Computed values

formula	symmetry	system	functional	remark	result
olivine MnMgSiO4	-	-	r2SCAN+U	-	rms displacement along one axis at 0 K (Mg) 0.051 Å; rms displacement along one axis at 0 K (Mn) 0.043 Å; rms displacement along one axis at 0 K (Si) 0.041 Å; rms displacement along one axis at 0 K (O) 0.054 Å
Sr3Fe3Nb0.2Sb0.8Si2O14	P321	configurationally random alloy	r2SCAN+U	-	volume 13 Å³ per atom
amorphous Nb50Zr50 oxide	-	-	r2SCAN+rVV10	a learned potential made the glass	Cahill-Pohl minimum thermal conductivity at 300 K 0.97 W/(m K); Cahill-Pohl minimum thermal conductivity at high temperature 1.1 W/(m K); longitudinal speed of sound 5.38 km/s; transverse speed of sound 2.80 km/s
Br3AsF6	P-1	-	r2SCAN+rVV10	-	formation energy -1.6 eV per atom
amorphous Si48La32Mg20 oxide	-	-	r2SCAN	a learned potential made the glass	formation energy -3.221 eV/atom
Zr2FeAg	P4/mmm	-	r2SCAN	-	wavelength (dip in reflectance) 390 nm; reflectance (dip in reflectance) 44 %
U2Cs3SCl10	I4/mmm	-	HSE06	-	sizes of the largest moments within atomic spheres (U) 1.53 μB; sizes of the largest moments within atomic spheres (S) 0.14 μB
Pd9NiMn2	P4/mmm	-	r2SCAN	-	mean Bader charge (Mn) 0.97 e; mean Bader charge (Ni) 0.37 e; mean Bader charge (Pd) -0.26 e